formula & symmetry & method & result \\
\hline
lanthanum aluminum telluride LaAlTe3 & C2/m, #12 & r2SCAN+rVV10 & hole effective mass along the b axis 0.41 m_e; hole eff. mass (15° from bc-plane normal) 0.61 m_e; mh at 15° to [001] 1.1 m_e \\
rubidium palladium selenide Rb2PdSe2 & Immm, #71 & r2SCAN+rVV10 & a-axis hole mass mh,a 0.73 m_e; hole effective mass along the b axis 1.8 m_e; mh* (∥ c) 20 m_e \\
strontium cerium phosphide SrCeP2 & R-3m, #166 & r2SCAN+rVV10 & hole effective mass in the ab plane 1.2 m_e; mh* (∥ c) 1.6 m_e \\
CdC6O4Cl2·3H2O & C2/c, #15 & r2SCAN+rVV10 & mh* normal to the bc plane 2.8 m_e; hole effective mass along the b axis 6.0 m_e; mh* (∥ c) 33 m_e \\
GdKP2O7 & C2, #5 & DFT-r2SCAN & hole effective mass along a direction 24° from [101] 6.3 m_e; mh* along [10−1] 8.0 m_e; hole effective mass along the b axis 13 m_e \\
francium sodium chromium hydride Fr2NaCrH6 & P-3m1, #164 & DFT-r2SCAN & hole effective mass in the ab plane 48 m_e \\
rubidium sodium fluoride Rb3NaF4 & I4/mmm, #139 & DFT-r2SCAN & hole effective mass in the ab plane 11 m_e; mh* (∥ c) 1.2 m_e \\
barium strontium manganese sulfide BaSrMnS3 & Cmcm, #63 & r2SCAN+rVV10 & mh* (∥ c) 1.5 m_e; hole effective mass along the b axis 4.8 m_e; a-axis hole mass mh,a 28 m_e \\
HoRbSiSe4 & P2_1/m, #11 & r2SCAN+rVV10 & hole effective mass along the b axis 0.34 m_e; a-axis hole mass mh,a 4.5 m_e; out-of-plane hole effective mass (⊥ ab) 5.5 m_e \\
La2O2S & P63/mmc & DFT-r2SCAN & hole effective mass in the ab plane 1.5 m_e; mh* (∥ c) 3.7 m_e \\
C2H7N7O & P2_1/c, #14 & r2SCAN+rVV10 & hole effective mass at 4 degrees from the crystallographic a direction 19 m_e \\
layered MnLi2O3 & C2/m, #12 & r2SCAN+U & hole effective mass at 2 degrees from the crystallographic a direction 9.7 m_e; hole effective mass along the b axis 13 m_e \\